Compound	Space group	Method	Result
Mg3Zr2Ru	P4/mmm, tetragonal	LDA	unit cell volume (6 atoms) 118.8 Å³
Tm2S3	R-3c, rhombohedral	r2SCAN	unit-cell volume (hexagonal axes, 30 atoms) 724.5 Å³
AgGaTe2	R3m, rhombohedral	vdW-DF-cx	unit cell volume (hexagonal axes) 374.9 Å³; number of formula units Z 3
In4PAsBiSb	Pm, monoclinic	optPBE-vdW	volume of the unit cell (8 atoms) 266.6 Å³
SrNiPtZn2	Cmcm, orthorhombic	MACE-MPA-0 (machine-learned potential)	volume of the unit cell (Z = 4) 383.5 Å³
δ′-LiAl3	-	MACE-MPA-0 (machine-learned potential)	volume of the unit cell 65.47 Å³; number of formula units Z 1
Li2MgZnH6	R3, rhombohedral	optB88-vdW	unit-cell volume (hexagonal axes) 273.5 Å³; number of formula units Z 3; volume per atom 9.118 Å³
Zr3V3Ir2	Pmm2, orthorhombic	r2SCAN	unit cell volume 132.7 Å³; number of formula units Z 1; volume per atom 16.59 Å³
TlV2S4	Imm2, orthorhombic	r2SCAN	unit-cell volume (14 atoms) 294.0 Å³
tetragonal Mg2TiO4	-	r2SCAN	unit-cell volume 300.2 Å³; number of atoms in the cell 28
Zr8C4N	P-4m2	PBEsol	volume of the unit cell (13 atoms) 200.2 Å³
YbPd2Pt	P4/mmm, tetragonal	HSE12s	unit cell volume (Z = 1) 69.62 Å³; volume per atom 17.41 Å³
TlSbSe2	C2/c, monoclinic	r2SCAN+rVV10	unit cell volume (Z = 4) 477.1 Å³; volume per atom 29.82 Å³
Ta4V6PbSi	P-3m1, trigonal	r2SCAN	unit cell volume (Z = 1) 186.4 Å³
SiSn	Amm2	PBE	conventional cell volume 355.3 Å³; number of atoms in the cell 16
MgInZr8Au2	I4/mmm, tetragonal	HISS	cell volume V 527.9 Å³; number of formula units Z 2